DFT results

Calculations on cubic Mn9Co7 [Pm-3m] with DFT-r2SCAN yield a bulk modulus of 172 GPa.